DFT results

Crystal & Symmetry & Method & Remark & Result \\
\hline
Ba4NiSbO8 & Cmmm & r2SCAN+U & - & magnetic moment 0.00 μB/formula unit \\
MnRhCd2 intermetallic & #225 & TPSS & another spin order may be lower & M_tot 4.02 μB per formula unit \\
CeTeBr & #62 & r2SCAN+rVV10 & the magnetic order is undecided & magnetic moment per formula unit 1.00 μB \\
CsCuF3 (cesium copper fluoride) & #127 & HSE06 hybrid DFT & other calculations of this phase find no net moment & magnetic moment 1.0 μB per formula unit \\
LuAgCdSe3 (lutetium silver cadmium selenide) & #156 & DFT (PBEsol) & - & magnetic moment 0.00 μB/formula unit \\
SrPd5Pt3TlSi8 & #1 & r2SCAN meta-GGA & - & net magnetic moment 0.00 μB/formula unit \\
Ti2Mn2CdGe7 (titanium manganese cadmium germanide) & #119 & DFT (PBE) & - & magnetic moment 0.00 μB per formula unit \\
half-Heusler NiMnSb & #216 & DFT-LDA & - & magnetic moment 4.00 μB/formula unit \\
Cu3In2FeS6 (copper indium iron sulfide) & #5 & mBEEF & not the ground state & net magnetic moment 4.9 μB/formula unit \\
W9FeAl intermetallic & #65 & r2SCAN meta-GGA & - & total spin moment 0.00 μB per formula unit \\
TiCr2AlC2 (chromium titanium aluminium carbide) & #194 & HSEsol & other calculations of this phase find no net moment & M_tot per f.u. 4.56 Bohr magnetons \\
AgPb2CdO6 & Cmmm & r2SCAN meta-GGA & - & magnetic moment per formula unit 0.00 μB \\
CoNiPd2 & Pmm2 & DFT (PBEsol) & another spin order may be lower & total spin moment 3.15 μB per formula unit \\
ZnSb2F8 & #12 & r2SCAN+rVV10 & - & total magnetic moment per formula unit 0.00 μB \\
TaVP (tantalum vanadium phosphide) & #62 & r2SCAN meta-GGA & - & total magnetic moment 0.00 μB/formula unit \\
Nb3W intermetallic & #225 & r2SCAN+rVV10 & - & M_tot per f.u. 0.00 Bohr magnetons \\
Zn3MnSe4 (zinc manganese selenide) & #215 & r2SCAN meta-GGA & - & total spin moment per formula unit 0.00 μB \\
PmScSiO5 & #2 & r2SCAN meta-GGA & 4f moments left out & net moment 0.00 μB/formula unit \\
Ag3IrBr2F6 & C2/m & r2SCAN meta-GGA & - & total magnetic moment 0.00 μB/formula unit \\
ScRu2Sn intermetallic & #225 & r2SCAN meta-GGA & - & M_tot per f.u. 0.00 Bohr magnetons \\
V2OSe2 & #139 & r2SCAN+rVV10 & - & total spin moment per formula unit 0.00 μB \\
Ba4Ir & I41/amd & r2SCAN meta-GGA & - & magnetic moment 0.29 μB per formula unit \\
K2Ca2Si2O7 & P-31m & r2SCAN meta-GGA & - & total spin moment per formula unit 0.00 μB \\
Li4Ca2MgSi2N6 & #12 & HSEsol & - & magnetic moment per formula unit 0.00 μB \\